First-principles data

DFT-r2SCAN gives Sr2Au3ZnSn4 [P-4m2] an average QTAIM atomic volume of Sr of 20.3 Å³, an average QTAIM atomic volume of Au of 28.8 Å³, an average QTAIM atomic volume of Zn of 18.8 Å³ and an average QTAIM atomic volume of Sn of 25.6 Å³. DFT-r2SCAN predicts that BaLaAg2 [Pmn21] has an average QTAIM atomic volume of Ba of 31.9 Å³, an average QTAIM atomic volume of La of 28.1 Å³ and an average QTAIM atomic volume of Ag of 34.1 Å³. r2SCAN+rVV10 gives C12H14IN6O2S [P-1] an average QTAIM atomic volume of C of 9.4 Å³, an average QTAIM atomic volume of H of 4.5 Å³, an average QTAIM atomic volume of O of 17.9 Å³, an average QTAIM atomic volume of N of 16.5 Å³, an average QTAIM atomic volume of S of 4.8 Å³ and an average QTAIM atomic volume of I of 55.6 Å³. DFT-r2SCAN predicts that Na5P3O10 [C2/c] has an average QTAIM atomic volume of Na of 8.7 Å³, an average QTAIM atomic volume of P of 2.9 Å³ and an average QTAIM atomic volume of O of 17.7 Å³. DFT-r2SCAN predicts that BaRh2Sb2 [P4/nmm] has an average QTAIM atomic volume of Ba of 24.8 Å³, an average QTAIM atomic volume of Rh of 21.8 Å³ and an average QTAIM atomic volume of Sb of 23.9 Å³. DFT-r2SCAN gives YPSe [Pnma] an average QTAIM atomic volume of Y of 14.4 Å³, an average QTAIM atomic volume of P of 21.7 Å³ and an average QTAIM atomic volume of Se of 27.9 Å³. DFT-r2SCAN predicts that SrY2IrO6 [P21/c] has an average QTAIM atomic volume of Y of 13.1 Å³, an average QTAIM atomic volume of Sr of 16.4 Å³, an average QTAIM atomic volume of Ir of 12.7 Å³ and an average QTAIM atomic volume of O of 13.7 Å³. DFT-r2SCAN predicts that La2Ir4AuSb3 [P-4m2] has an average QTAIM atomic volume of La of 21.4 Å³, an average QTAIM atomic volume of Ir of 22.9 Å³, an average QTAIM atomic volume of Au of 20.2 Å³ and an average QTAIM atomic volume of Sb of 19.8 Å³. DFT-r2SCAN gives Sc2AgAu2 [P4/mbm] an average QTAIM atomic volume of Sc of 11.1 Å³, an average QTAIM atomic volume of Ag of 23.4 Å³ and an average QTAIM atomic volume of Au of 26.5 Å³. DFT-r2SCAN predicts that Ca5Ga4 [C2/m] has an average QTAIM atomic volume of Ca of 16.9 Å³ and an average QTAIM atomic volume of Ga of 40.3 Å³. DFT-r2SCAN gives Mg2Pd3Ag [P4/mmm] an average QTAIM atomic volume of Mg of 5.4 Å³, an average QTAIM atomic volume of Pd of 22.4 Å³ and an average QTAIM atomic volume of Ag of 16.4 Å³. DFT-r2SCAN gives MgCoRhSi [F-43m] an average QTAIM atomic volume of Mg of 4.5 Å³, an average QTAIM atomic volume of Co of 13.3 Å³, an average QTAIM atomic volume of Rh of 18.9 Å³ and an average QTAIM atomic volume of Si of 13.0 Å³. DFT-r2SCAN gives Zr6AgC4 [Cmcm] an average QTAIM atomic volume of Zr of 13.7 Å³, an average QTAIM atomic volume of Ag of 26.9 Å³ and an average QTAIM atomic volume of C of 15.3 Å³. DFT-r2SCAN predicts that Pt8Ga2Si [C2/m] has an average QTAIM atomic volume of Pt of 17.8 Å³, an average QTAIM atomic volume of Ga of 10.0 Å³ and an average QTAIM atomic volume of Si of 6.7 Å³. DFT-r2SCAN gives SrAu2Si [Cmcm] an average QTAIM atomic volume of Sr of 18.7 Å³, an average QTAIM atomic volume of Au of 26.3 Å³ and an average QTAIM atomic volume of Si of 15.1 Å³. DFT-r2SCAN predicts that Hf4NiC2 [Cmcm] has an average QTAIM atomic volume of Hf of 13.9 Å³, an average QTAIM atomic volume of Ni of 21.4 Å³ and an average QTAIM atomic volume of C of 14.3 Å³. r2SCAN+rVV10 predicts that KGaPo2 [I4/mcm] has an average QTAIM atomic volume of K of 21.6 Å³, an average QTAIM atomic volume of Ga of 19.5 Å³ and an average QTAIM atomic volume of Po of 46.9 Å³. DFT-r2SCAN gives K2Li2SrF7 [C2/m] an average QTAIM atomic volume of K of 18.7 Å³, an average QTAIM atomic volume of Li of 2.7 Å³, an average QTAIM atomic volume of Sr of 15.2 Å³ and an average QTAIM atomic volume of F of 14.1 Å³. DFT-r2SCAN gives La3CrIn3Ge2 [P-62m] an average QTAIM atomic volume of La of 24.0 Å³, an average QTAIM atomic volume of Cr of 18.0 Å³, an average QTAIM atomic volume of In of 26.7 Å³ and an average QTAIM atomic volume of Ge of 28.6 Å³. r2SCAN+rVV10 gives CaLaAgSe3 [P21/m] an average QTAIM atomic volume of Ag of 19.7 Å³, an average QTAIM atomic volume of Ca of 14.8 Å³, an average QTAIM atomic volume of La of 21.5 Å³ and an average QTAIM atomic volume of Se of 34.7 Å³. r2SCAN+rVV10 predicts that KCeInSe3 [P21/m] has an average QTAIM atomic volume of K of 22.4 Å³, an average QTAIM atomic volume of Ce of 20.4 Å³, an average QTAIM atomic volume of In of 24.6 Å³ and an average QTAIM atomic volume of Se of 38.9 Å³. DFT-r2SCAN gives Pd3Te2 [Cmcm] an average QTAIM atomic volume of Pd of 17.6 Å³ and an average QTAIM atomic volume of Te of 23.2 Å³. DFT-r2SCAN predicts that La2MnN3 [P1] has an average QTAIM atomic volume of La of 19.2 Å³, an average QTAIM atomic volume of Mn of 9.8 Å³ and an average QTAIM atomic volume of N of 14.5 Å³. DFT-r2SCAN gives Sr2Co3RuGe4 [P-4m2] an average QTAIM atomic volume of Sr of 17.9 Å³, an average QTAIM atomic volume of Co of 14.7 Å³, an average QTAIM atomic volume of Ru of 19.6 Å³ and an average QTAIM atomic volume of Ge of 20.6 Å³.